Simulation summary

compound & space group & case & theory & remark & result \\
\hline
Hf3Zn5 & R-3m & - & DFT-r2SCAN & - & bulk modulus 120 GPa \\
NiWO$_{4}$ & P2$_{1}$/c, monoclinic & - & r2SCAN+U & - & average spin moment m$_{s}$ per Ni site including the moments it induces 2 μB \\
Y$_{8}$BTe$_{4}$S$_{3}$ & R$\bar{3}$m, rhombohedral & - & r2SCAN+rVV10 & - & ε″ (interband, 3 eV) 5.1; ε″ (interband, 5 eV) 8.4 \\
MnSc$_{2}$Se$_{2}$S$_{2}$(100) surface & Cm, monoclinic & - & DFT-r2SCAN & - & surface energy γ 0.55 J/m² \\
MgAuAl2 & Cmcm & - & DFT-r2SCAN & - & magnitude of the Al quadrupole coupling constant 1.12 MHz; highest Al NQR frequency 0.298 MHz \\
ordered ZnSiSb$_{0.5}$As$_{1.5}$ & C2, monoclinic & point defect $\mathrm{P_{Si}}$, under the most favorable growth conditions for the defect & r2SCAN with HSE06 band edges & - & defect formation energy at mid-gap 1.83 eV \\
Fr$_{2}$Na$_{3}$Cl$_{5}$ & C2/m, monoclinic & - & HISS & doubtful & m$_{h}$* (harmonic average over directions) 3.572 mₑ \\
LiPd$_{6}$In$_{8}$(3$\bar{1}$$\bar{2}$1) surface & R$\bar{3}$, rhombohedral & - & DFT-r2SCAN & - & surface energy γ 1.01 J/m² \\